Simulation summary

Calculations on Pb2CaBr2Cl4 in Cm, #8 with HSE06 hybrid DFT (remark: doubtful: it includes the strain energy of another functional's geometry) yield an energy of mixing from CaPb2Br6 and CaPb2Cl6 in the C2/m structure of -1.231 meV/atom.